Compound; Space group; Theory; R at λ = 450 nm [%]; R at λ = 550 nm [%]; R at λ = 633 nm [%]; R at λ = 650 nm [%]
Mg2Cu4Al3; Cmce, orthorhombic; r2SCAN; 66; 54; 69; 71
SrMg2In9; P4/mmm, tetragonal; r2SCAN; 82; 85; 87; 87
TiTa5Mn4; P4/mmm; r2SCAN; 58; 56; 57; 57
Y8GeP3Te4; R-3m, rhombohedral; r2SCAN+rVV10; 31; 28; 30; 31
MnPd6Ge; P4/mmm; r2SCAN; 61; 61; 58; 58
LaAg2Zn5; Immm, orthorhombic; r2SCAN; 62; 71; 72; 72
CaRh2Sb2; C2/m, monoclinic; r2SCAN; 41; 47; 48; 48
Y3Ag2Al4; C2/m; r2SCAN; 43; 47; 53; 54
YIr12B6; R-3m, rhombohedral; r2SCAN; 56; 58; 59; 59
CaNiGe3; I4mm; r2SCAN; 58; 56; 54; 53
Ti4RhCu; Cmmm; r2SCAN; 56; 63; 62; 61
LaNiSi3; I4mm, tetragonal; r2SCAN; 55; 56; 57; 57
Ca2Au2Sb; Immm, orthorhombic; r2SCAN+rVV10; 55; 56; 50; 51
CaLa2ZrAs4; P2/m, monoclinic; r2SCAN+rVV10; 36; 36; 39; 39
YbRu2P2; I4/mmm, tetragonal; r2SCAN; 44; 44; 46; 44
Mg2Pd8In; C2/m, monoclinic; r2SCAN; 55; 59; 62; 62